At the r²SCAN level, crystalline Ru3Al on amorphous Al2O3 with 7 O/nm² between them (remark: a learned potential made the glass) shows a vacuum work function of the separated metal slab of 5.490 eV and an unrelaxed W_sep of 2.091 J/m2.

At the r²SCAN+rVV10 level, PaOICl [R3m, no. 160] shows a ΔH_f of -2.5 eV atom⁻¹.